Calculated properties

Compound	Symmetry	Method	Result
CaCd$_{2}$O$_{3}$	#63	r²SCAN	unit cell volume (24 atoms) 374.6 Å³; volume per atom 15.61 Å³
rock-salt SnS	-	rev-vdW-DF2	unit cell volume (8 atoms) 196.3 Å³
Ni3Sn-type LaAl$_{3}$	#194	MS2	unit cell volume 175.2 Å³; number of atoms in the cell 8
Tl2RbBiI6	Fm-3m	SevenNet-0 (machine-learned potential)	unit cell volume 2167 Å³; number of formula units Z 4; volume per atom 54.17 Å³
Rb$_{3}$Bi$_{2}$PaO$_{9}$	#164	r²SCAN	unit cell volume (Z = 1) 233.4 Å³
MnScSb2	P-3m1	r²SCAN	unit cell volume 95.00 Å³; number of atoms in the cell 4
TaVCo2	P4/mmm	PBEsol	unit cell volume 50.12 Å³; number of formula units Z 1
Co$_{2}$Cu$_{2}$InAl	#187	PBE	unit cell volume (6 atoms) 80.96 Å³; volume per atom 13.49 Å³
Li$_{2}$Cu$_{2}$O$_{3}$	#5	r²SCAN	unit cell volume 128.2 Å³; number of formula units Z 2
Ti2CN	P-3m1	PBE	unit cell volume (Z = 3) 118.5 Å³
ZrSiO4	C2	PBEsol	unit cell volume (Z = 4) 391.1 Å³; volume per atom 16.30 Å³
Cd$_{5}$SSe$_{4}$	#87	r²SCAN	unit cell volume 451.2 Å³; number of formula units Z 2